Computed values

r2SCAN+rVV10 with HSE06 band edges run on AgCu2TaSe4 (P-42m), W on Ta's site finished: unpaired electron number in the q = +1 state = 0.00, unpaired electron number in the q = 0 state = 1, unpaired electron number in the q = -1 state = 2
r2SCAN+rVV10 with HSE06 band edges run on W2MoSe6 (P-6m2), N on Se's site, site 2h at 1/3 2/3 0.41 (remark: further charges may be stable) finished: unpaired electron number in the q = 0 state = 1, unpaired electron number in the q = -1 state = 0.00